DFT results

According to r2SCAN+SOC, NbTaC (space group P21/m) has a cell volume (6 atoms) of 83.71 Å³.
According to r2SCAN+SOC, Sr3Ag2Mg2P4 (space group P-3m1) has a cell volume of 256.8 Å³, a number of atoms in the cell of 11 and a volume per atom of 23.35 Å³.
At the PET-MAD-S 1.6 (machine-learned potential) level, BiSbTe3 (space group Cc) shows a cell volume (20 atoms) of 708.5 Å³.
According to r2SCAN, CaEuNH (space group R3m) has a cell volume (hexagonal axes) of 200.8 Å³, a number of formula units Z of 3 and a volume per atom of 16.73 Å³.
At the r2SCAN level, TiTa2NbMo4 (space group R-3m) shows a cell volume (hexagonal axes, 24 atoms) of 394.1 Å³.
At the r2SCAN level, Ti4Ta7C7F2 (space group P3m1) shows a cell volume (20 atoms) of 245.0 Å³.
At the r2SCAN level, Fe2ScIrO6 (space group P-3m1) shows a cell volume of 110.5 Å³ and a number of formula units Z of 1.
At the r2SCAN level, Na3BO3 (space group P21/c) shows a cell volume (28 atoms) of 331.0 Å³ and a volume per atom of 11.82 Å³.
According to r2SCAN, La2Co4Ge3Sb (space group P4mm) has a cell volume of 181.9 Å³ and a number of formula units Z of 1.
According to PBEsol, AuZnAl (space group F-43m) has a cell volume of 215.1 Å³ and a number of formula units Z of 4.
According to PBEsol, RuRh2Pt (space group P4/mmm) has a cell volume of 55.30 Å³ and a number of atoms in the cell of 4.
At the PBE level, InGaAsN (space group Pmm2) shows a cell volume (4 atoms) of 79.55 Å³.
According to r2SCAN+rVV10, CsAuCl2 (space group R-3m) has a cell volume (hexagonal axes) of 566.3 Å³ and a number of formula units Z of 3.
At the MACE-MPA-0 (machine-learned potential) level, Cr7Ga3 (space group C2/m) shows a cell volume (Z = 2) of 260.1 Å³.
According to SOGGA, Sr3Au2Pb4 (space group C2/m) has a cell volume of 526.1 Å³ and a number of formula units Z of 2.
At the PBEsol level, SnSe (space group P42/mmc) shows a cell volume (4 atoms) of 116.8 Å³ and a volume per atom of 29.19 Å³.
At the r2SCAN level, Na2TlInS4 (space group P2/m) shows a cell volume (Z = 1) of 173.0 Å³.
At the HSE06+D3 level, CsLiZn2Al2Te6 (space group C2221) shows a cell volume (48 atoms) of 1434 Å³.
According to r2SCAN, Na2CdGe2S6 (space group Cc) has a cell volume of 1073 Å³ and a number of formula units Z of 4.
At the r2SCAN level, CaPb3F8 (space group Pm-3m) shows a cell volume (12 atoms) of 195.5 Å³.
At the HSE06 level, BaCaBiPO6 (space group R3) shows a cell volume (hexagonal axes) of 385.5 Å³ and a number of formula units Z of 3.
At the PBEsol level, In2BPAs2 (space group I-4m2) shows a cell volume of 262.4 Å³, a number of atoms in the cell of 12 and a volume per atom of 21.87 Å³.
At the PET-OMat-S (machine-learned potential) level, Ga3Al2BAsSb5 (space group Cm) shows a cell volume (24 atoms) of 646.1 Å³ and a volume per atom of 26.92 Å³.
According to PBEsol, K2ThCu2S4 (space group C2/m) has a cell volume of 402.8 Å³, a number of atoms in the cell of 18 and a volume per atom of 22.38 Å³.
According to PBE+D3(BJ), Sb2Se3 (space group C2/m) has a cell volume (Z = 4) of 522.3 Å³.
According to r2SCAN+rVV10, BaTaO2F3 (space group P4/nmm) has a cell volume of 192.2 Å³ and a number of atoms in the cell of 14.
According to r2SCAN, Ca5Rh2Bi (space group I4/mcm) has a cell volume (Z = 4) of 882.9 Å³ and a volume per atom of 27.59 Å³.
At the r2SCAN level, Ti4CrWGa4 (space group P4/m) shows a cell volume of 158.7 Å³ and a number of atoms in the cell of 10.
At the rVV10 level, ZrCl4 (space group I-42m) shows a cell volume of 302.3 Å³, a number of atoms in the cell of 10 and a volume per atom of 30.23 Å³.
At the MACE-MPA-0 (machine-learned potential) level, HfW (space group P4/mmm) shows a cell volume of 37.64 Å³, a number of atoms in the cell of 2 and a volume per atom of 18.82 Å³.
At the HSE06 level, RbAuC2 (space group P4/mmm) shows a cell volume of 108.1 Å³ and a number of atoms in the cell of 4.
According to PBEsol, Cd2TaAlB8 (space group P6/mmm) has a cell volume of 119.5 Å³ and a number of formula units Z of 1.